C28H32CdO9 (C2); r2SCAN+rVV10; energy above hull: 137 meV/atom; cohesive energy: 4.88 eV/atom; density: 1.65 g/cm³
Pu2BaCs2O7 (I4/mmm); DFT-r2SCAN; energy above hull: 0.0 meV/atom; cohesive energy: 5.32 eV/atom; density: 7.39 g/cm³; formation energy with spin-orbit coupling: -2.893 eV/atom
CHF2KO4S2 (P2_1/c); r2SCAN+rVV10; energy above hull: 287 meV/atom; cohesive energy: 4.09 eV/atom; density: 2.44 g/cm³
CaRb2CsBr5 (Immm); r2SCAN+rVV10; energy above hull: 27 meV/atom; cohesive energy: 3.45 eV/atom; density: 3.47 g/cm³
CaTiWO6 (P-31c); DFT-r2SCAN; energy above hull: 52 meV/atom; cohesive energy: 6.50 eV/atom; density: 5.38 g/cm³; formation energy with spin-orbit coupling: -2.968 eV/atom
C13H12MnN8 (P-1); r2SCAN+rVV10; energy above hull: 265 meV/atom; cohesive energy: 4.96 eV/atom; density: 1.64 g/cm³
LaCuO3 (R-3c); DFT-r2SCAN; energy above hull: 0.0 meV/atom; cohesive energy: 5.54 eV/atom; density: 7.24 g/cm³
Mg3Rb2F8 (C2/m); DFT-r2SCAN; energy above hull: 64 meV/atom; cohesive energy: 4.60 eV/atom; density: 3.22 g/cm³